DFT results

Fe$_{3}$OsO$_{7}$ (space group P$\bar{1}$, no. 2) by r2SCAN+U -> cell volume (Z = 2) 233.2 Å³
ordered Hf$_{0.5}$Ti$_{0.5}$O$_{2}$ (space group P$\bar{4}$m2, no. 115) by PET-MAD-S 1.6 (machine-learned potential) -> unit cell volume (6 atoms) 63.17 Å³
Te5Se3O16 (space group Pm) by r2SCAN+D4 -> conventional cell volume 368.1 Å³, number of formula units Z 1, volume per atom 15.34 Å³
Pb$_{2}$Sn$_{3}$O$_{8}$ (space group C2/m, no. 12) by SevenNet-l3i5 (machine-learned potential) -> volume of the conventional unit cell (26 atoms) 422.3 Å³
Ni2In-type calcium difluoride by r²SCAN -> unit cell volume 72.06 Å³, number of atoms in the cell 6, volume per atom 12.01 Å³
Au3Zn2 (space group I4/mmm) by GGA-PBEsol -> cell volume V 156.5 Å³, number of atoms in the cell 10
CaCl2-type CaBr2 (space group Pnnm) by r2SCAN+rVV10 -> cell volume (6 atoms) 192.6 Å³
Nb$_{5}$VNi$_{2}$ (space group P$\bar{4}$m2, no. 115) by r²SCAN -> unit cell volume 125.5 Å³, number of atoms in the cell 8
ordered Ta$_{1.5}$Nb$_{1.5}$Ru (space group I4mm, no. 107) by GGA-PBEsol -> conventional cell volume (16 atoms) 264.0 Å³
SnWO5 (space group Cc) by GGA-PBEsol -> unit-cell volume (28 atoms) 334.9 Å³
Mg$_{2}$Hg$_{2}$Zn$_{3}$Te$_{7}$ (space group R3m, no. 160) by r²SCAN -> unit cell volume (hexagonal axes) 1343 Å³, number of formula units Z 3, volume per atom 31.98 Å³
TiWN (space group P4/nmm, no. 129) by SevenNet-l3i5 (machine-learned potential) -> conventional cell volume 70.75 Å³, number of atoms in the cell 6
lithium aluminum tetrafluoride (space group P2$_{1}$/c, no. 14) by HSE -> volume of the unit cell (Z = 2) 118.7 Å³
B2 ZnAu (space group Pm$\bar{3}$m, no. 221) by DFT-LDA -> volume of the unit cell (2 atoms) 29.57 Å³
V$_{2}$MnMo (space group P4/mmm, no. 123) by r²SCAN -> unit cell volume 52.27 Å³, number of formula units Z 1
In$_{2}$TeSe (space group Cm, no. 8) by PET-MAD-S 1.6+D3(BJ) (machine-learned potential) -> cell volume V 519.8 Å³, number of formula units Z 4, volume per atom 32.49 Å³
FePt$_{6}$Zn (space group P4/mmm, no. 123) by r²SCAN -> unit cell volume 117.9 Å³, number of atoms in the cell 8
TiZrSnSiO$_{8}$ (space group P$\bar{1}$, no. 2) by optB88-vdW -> unit cell volume (12 atoms) 133.2 Å³
Cu$_{2}$AlGaO$_{4}$ (space group P$\bar{3}$m1, no. 164) by GGA-PBEsol -> unit cell volume 83.45 Å³, number of formula units Z 1
Sc$_{5}$Bi (space group Cmmm, no. 65) by MACE-MPA-0 (machine-learned potential) -> volume of the unit cell 291.1 Å³, number of formula units Z 2, volume per atom 24.26 Å³
CsLaO$_{2}$ (space group P4mm, no. 99) by MACE-MPA-0 (machine-learned potential) (remark: doubtful: it relaxed to a cell whose proportions differ from the given one's by over 8%) -> unit cell volume (Z = 1) 100.5 Å³
MgBi$_{3}$ (space group Imm2, no. 44) by r2SCAN+rVV10 -> unit-cell volume (Z = 2) 240.2 Å³
LiTiRhGe (space group F-43m) by PET-OMAD-S (machine-learned potential) -> unit cell volume 214.9 Å³, number of atoms in the cell 16
Mn$_{6}$WFe (space group Amm2, no. 38) by GGA-PBEsol (remark: doubtful) -> cell volume (16 atoms) 181.4 Å³, volume per atom 11.34 Å³